First-principles data

## amorphous Si0.91B0.09O0.21N1.17
r²SCAN+rVV10 results
remark: a learned potential made the glass
average BEC of B: 2.02 e
average BEC of N: -2.38 e
average BEC of O: -2.01 e
average BEC of Si: 3.30 e

## amorphous In2O3–HfO2 (80.2 mol% In2O3, 19.8 mol% HfO2)
r²SCAN+rVV10 results
remark: a learned potential made the glass
average BEC of Hf: 4.86 e
average BEC of In: 3.25 e
average BEC of O: -2.21 e

## amorphous Al2O3–B2O3 (60 mol% Al2O3, 40 mol% B2O3)
r²SCAN+rVV10 results
remark: a learned potential made the glass
average BEC of Al: 2.77 e
average BEC of B: 2.19 e
average BEC of O: -1.69 e

## amorphous Ge24Ga12Se64
r²SCAN+rVV10 results
remark: a learned potential made the glass
average BEC of Ga: 2.38 e
average BEC of Ge: 2.40 e
average BEC of Se: -1.35 e

## amorphous N55Si30B15 (mass density 2.854 g cm⁻³)
r²SCAN+rVV10 results
remark: a learned potential made the glass
average BEC of B: 2.16 e
average BEC of N: -2.41 e
average BEC of Si: 3.35 e

## amorphous Al56Si23Ca21 oxide
r²SCAN+rVV10 results
remark: a learned potential made the glass
average BEC of Al: 2.62 e
average BEC of Ca: 2.36 e
average BEC of O: -1.77 e
average BEC of Si: 3.05 e

## amorphous La53Al29Sr18 oxynitride with 16% N
r²SCAN+rVV10 results
remark: a learned potential made the glass
average BEC of Al: 2.47 e
average BEC of La: 3.90 e
average BEC of N: -2.77 e
average BEC of O: -2.43 e
average BEC of Sr: 2.50 e

## amorphous Zr0.4Hf0.39Al0.21O1.7N0.13
r²SCAN+rVV10 results
remark: a learned potential made the glass
average BEC of Al: 2.99 e
average BEC of Hf: 4.94 e
average BEC of N: -3.08 e
average BEC of O: -2.46 e
average BEC of Zr: 5.03 e

## amorphous Ge43Si19Te38 (at.%)
r²SCAN+rVV10 results
remark: a learned potential made the glass
average BEC of Ge: 1.01 e
average BEC of Si: 0.85 e
average BEC of Te: -1.57 e